Simulation summary

intermetallic ZrAgAl (I4mm)
functional: DFT (PBEsol)
volume of the unit cell: 106.6 Å³
number of atoms in the cell: 6

Li2PdH4 (I4/mmm)
functional: DFT (PBE)
volume of the unit cell (14 atoms): 134.2 Å³
volume per atom: 9.585 Å³

intermetallic LuPb₂ (I4/mmm)
functional: r2SCAN meta-GGA
volume of the unit cell (Z = 2): 167.6 Å³

scandium indium gallium nitride Sc₂InGa₂N₅ (C2/m)
functional: HSE06 hybrid DFT
volume of the unit cell (20 atoms): 216.1 Å³

intermetallic TiFeNiZn (F-43m)
functional: PET-OMat-S (machine-learned potential)
volume of the unit cell: 198.8 Å³
number of atoms in the cell: 16

molybdenum tantalum sulfide MoTaS₄ (P-6m2)
functional: DFT-LDA
volume of the unit cell: 105.5 Å³
number of atoms in the cell: 6
volume per atom: 17.58 Å³

intermetallic LaNi₂Rh (R-3m)
functional: r2SCAN meta-GGA
volume of the unit cell (hexagonal axes, Z = 9): 580.0 Å³

mercury beryllium telluride HgBe₂Te₃ (Imm2)
functional: DFT (PBEsol)
volume of the unit cell: 306.6 Å³
number of atoms in the cell: 12
volume per atom: 25.55 Å³

lanthanum bismuth scandium oxide LaBiSc₂O₆ (P3m1)
functional: DFT (PBE)
volume of the unit cell (Z = 1): 140.1 Å³

zirconium telluride Zr₂Te (C2/m)
functional: r2SCAN+D3(BJ)
volume of the unit cell (Z = 8): 591.8 Å³

SnGeTe₂ (Cm)
functional: revPBE
volume of the unit cell: 261.8 Å³
number of atoms in the cell: 8

aluminum silicide Al₂Si (Fm-3m)
functional: r2SCAN meta-GGA
volume of the unit cell (12 atoms): 218.9 Å³

B₄P₃As (Amm2)
functional: GFN1-xTB (tight binding)
volume of the unit cell: 196.1 Å³
number of atoms in the cell: 16
volume per atom: 12.25 Å³

RhNiSiGe₃ (Cm)
functional: DFT (PBEsol)
volume of the unit cell (Z = 2): 186.5 Å³

CdMg3S2Te2 (Pm)
functional: HSE06 hybrid DFT
volume of the unit cell (8 atoms): 227.6 Å³

potassium barium bismuth selenide KBa₇Bi₃Se₃ (R3)
functional: r2SCAN+rVV10
volume of the unit cell (hexagonal axes): 1622 Å³
number of atoms in the cell: 42
volume per atom: 38.61 Å³

Hg₂Zn₅S₆Te (R3m)
functional: Stillinger-Weber (force field)
volume of the unit cell (hexagonal axes, 42 atoms): 949.1 Å³
volume per atom: 22.60 Å³

FeCo3Ni8 (P-31m)
functional: MEAM (force field)
volume of the unit cell (12 atoms): 133.0 Å³
volume per atom: 11.08 Å³

intermetallic Sc₄HfCu (P4/mmm)
functional: PET-OMat-S (machine-learned potential)
volume of the unit cell: 131.0 Å³
number of formula units Z: 1

magnesium cobalt germanide MgCoGe (P4/nmm)
functional: r2SCAN meta-GGA
volume of the unit cell: 90.96 Å³
number of formula units Z: 2
volume per atom: 15.16 Å³

LaRh2NiB (P4/mmm)
functional: vdW-DF3-opt2
volume of the unit cell: 74.05 Å³
number of atoms in the cell: 5
volume per atom: 14.81 Å³

Zr₇TiC₂N₂ (Imm2)
functional: r2SCAN meta-GGA
volume of the unit cell: 387.8 Å³
number of formula units Z: 2
volume per atom: 16.16 Å³

sodium platinum telluride NaPt₂Te₃ (R-3m)
functional: DFT (PBEsol)
volume of the unit cell (hexagonal axes): 980.2 Å³
number of atoms in the cell: 36

intermetallic Nb₅AlSn₃ (P6₃/mcm)
functional: r2SCAN meta-GGA
volume of the unit cell: 336.1 Å³
number of formula units Z: 2